Within PET-OMat-S (machine-learned potential), cubic Zn4TeSe3 in Pm-3m, No. 221 is found to have a volume of the unit cell (8 atoms) of 166.0 Å³.

NiPd2O3 in Pnma was studied in r2SCAN+U, where its cell volume V equals 281.5 Å³ and its number of atoms in the cell equals 24.

Within DFT (r2SCAN), tetragonal Sr3Au2O4 in P4/nmm, No. 129 is found to have a unit cell volume (Z = 2) of 354.2 Å³ and a volume per atom of 19.68 Å³.

cubic W3Mo5 in Im-3m, No. 229 was studied in DFT (PBEsol), where its unit cell volume equals 247.8 Å³ and its number of formula units Z equals 2.

Within DFT (r2SCAN), rhombohedral ScGa3O6 in R3, No. 146 is found to have a unit cell volume (hexagonal axes) of 304.1 Å³ and a number of formula units Z of 3.

Within DFT (r2SCAN), In2GeF6 in Fm-3m is found to have a volume of the conventional unit cell of 618.1 Å³ and a number of formula units Z of 4.

Within HSEsol+SOC, rhombohedral Mo2ZnC in R-3m, No. 166 is found to have a unit cell volume (hexagonal axes, 12 atoms) of 155.5 Å³.

Within r2SCAN+rVV10, CaAcAsTe in R3m is found to have a unit cell volume (hexagonal axes) of 392.4 Å³ and a number of formula units Z of 3.

RhFe in Cmmm was studied in DFT (LDA), where its cell volume equals 49.80 Å³ and its number of atoms in the cell equals 4.

Ru3Os9B14H2 in P3m1 was studied in DFT (r2SCAN), where its volume of the conventional unit cell equals 263.8 Å³, its number of formula units Z equals 1 and its volume per atom equals 9.420 Å³.

Within DFT (r2SCAN), LiAuSn in P63/mmc is found to have a volume of the unit cell (6 atoms) of 116.2 Å³.

Within MACE-MPA-0 (machine-learned potential), hexagonal K2Ag2SeTe in P-6m2, No. 187 is found to have a unit-cell volume of 186.5 Å³ and a number of formula units Z of 1.

Within rigid-ion Morse (force field), SnSi2O6 in C2 is found to have a conventional cell volume of 266.8 Å³ and a number of formula units Z of 2.

Within DFT (LDA), tetragonal BaPbSe2 in P4/mmm, No. 123 is found to have a unit cell volume (Z = 1) of 123.9 Å³.

Within DFT (PBE), orthorhombic PtCuAl4 in Cmme, No. 67 is found to have a cell volume V of 380.0 Å³ and a number of atoms in the cell of 24.

orthorhombic aluminum monosulfide (AlS) in Pnnm, No. 58 was studied in DFT (r2SCAN), where its unit cell volume equals 185.4 Å³ and its number of atoms in the cell equals 8.